First-principles data

Crystal & Space group & System & Method & Result \\
\hline
Lu$_6$NiIn$_2$ intermetallic & P$\bar{6}$2m & - & DFT (PBEsol) & electronic DOS in a window of about ±0.2 eV centered on the Fermi energy 1.144 states/eV per atom \\
TaGe2 & P6222 & +2.25% shear strain between [0001] and [1-100] & DFT (PBEsol) & electronic DOS in a window of about ±0.2 eV centered on the Fermi energy 0.371 states/eV per atom; total energy per atom referenced to zero strain 2.671 meV per atom; shear component of the stress tensor 2.403 GPa \\
tantalum(IV) sulfide & R$\bar{3}$m & - & M06-SX & electronic DOS in a window of about ±0.2 eV centered on the Fermi energy 0.331 states/eV per atom; avg. Fermi velocity v$_F$ 7.749 10⁵ m/s \\
Mo$_3$Rh intermetallic & Pm$\bar{3}$n & - & hybrid DFT (HSE06) & electronic DOS in a window of about ±0.2 eV centered on the Fermi energy 0.730 states/eV per atom \\